Calculated properties

Within r2SCAN meta-GGA, Li2NiIn (F-43m) is found to have a density of states within about 0.4 eV of the Fermi level of 0.447 states/eV per atom.
Within evGW0@r²SCAN, BiSbSiO5 (Cm) is found to have a calculated band gap of 4.03 eV.
A Cd interstitial (Cd_{i}) in CdBe2Se3 (Fdd2) was studied in r²SCAN with HSE06 band edges, where its unpaired electrons (charge +2) equals 0.00, its unpaired electrons (charge +1) equals 1, its unpaired electrons (charge 0) equals 0.00, its unpaired electrons (charge -1) equals 1 and its unpaired electrons (charge -2) equals 0.00.
Within r²SCAN+rVV10, a neutral W vacancy (V_{W}) in ordered W0.75Mo0.25Se2 (P-6m2) (2h site at (1/3, 2/3, 0.25), W-rich conditions) is found to have a unrelaxed formation energy of 5.61 eV.
Within r2SCAN meta-GGA, a (101)-oriented surface of MoCo3Al2 (P4/mmm) (thickness t = 5.2 Å) is found to have a work function of 4.08 eV.
Within r²SCAN+U, Ca3Ni3PdO8 (R-3m) is found to have a highest phonon frequency of 598 cm-1, a highest longitudinal phonon frequency at gamma of 593 cm-1, a mean phonon frequency of 336 cm-1, a Debye temperature of the mean phonon frequency of 644 K, a widest phonon gap of 0 cm-1 and a zero point energy of 62.4 meV/atom.
Within r2SCAN meta-GGA, SrBiSbO6 (P-31c) (T = 600 K) is found to have a lattice thermal conductivity (a) of 4.0 W/(m K), a lattice thermal conductivity (b) of 4.0 W/(m K) and a lattice thermal conductivity (c) of 1.8 W/(m K).
Within r2SCAN meta-GGA, Tb4Rh7Sb6 (Im-3m) (remark: metallic, and in good metals electrons carry most of the heat) is found to have an electronic thermal conductivity by Wiedemann Franz at 300 K of 8.4 W/(m K), a bulk over shear modulus of 2.19, a longitudinal sound speed of 4.53 km/s, a transverse sound speed of 2.41 km/s, a mean sound speed of 2.69 km/s, a Debye temperature of 297 K and a minimum lattice thermal conductivity of 0.71 W/(m K).